Calculated properties

We ran r2SCAN meta-GGA on SrCuCrSe3 (Cmcm) and found that its cell volume V is 511.7 Å³ and its number of atoms in the cell is 24.
We ran r2SCAN meta-GGA on eta2-CuAl and found that its cell volume V is 273.8 Å³, its number of formula units Z is 10 and its volume per atom is 13.69 Å³.
We ran r²SCAN+rVV10 on La7RhBr12 (R-3) and found that its cell volume (hexagonal axes) is 2069 Å³ and its number of atoms in the cell is 60.
When PdSn4 (Ccce) is calculated with DFT (PBEsol), the unit cell volume (Z = 4) is 471.1 Å³.
When ThNBr (P4/nmm) is calculated with DFT (PBEsol) (remark: doubtful: it relaxed to a cell whose proportions differ from the given one's by over 8%), the conventional cell volume (6 atoms) is 123.6 Å³.
When LaF3 (P63/mmc) is calculated with r²SCAN+rVV10, the unit cell volume (8 atoms) is 108.7 Å³.
We ran DFT (PBE) on GeSi3 (R3m) and found that its volume of the conventional unit cell (hexagonal axes) is 255.3 Å³, its number of atoms in the cell is 12 and its volume per atom is 21.28 Å³.
When NaLiTaNbO6 (R3) is calculated with DFT-LDA, the conventional cell volume (hexagonal axes) is 328.2 Å³, the number of atoms in the cell is 30 and the volume per atom is 10.94 Å³.
We ran PET-OMAD-S+D3(BJ) (machine-learned potential) on Mo3S3Se2Te (P3m1) and found that its unit cell volume is 161.8 Å³ and its number of atoms in the cell is 9.
We ran rVV10 on C18H12N2S2 (P-1) and found that its unit cell volume is 354.0 Å³ and its number of atoms in the cell is 34.
When Fe4CoSi (P4/mmm) is calculated with r2SCAN meta-GGA, the unit cell volume (Z = 1) is 66.90 Å³.
We ran PET-MAD-S 1.6 (machine-learned potential) on FeGa2 (Fddd) and found that its conventional cell volume is 305.2 Å³ and its number of atoms in the cell is 24.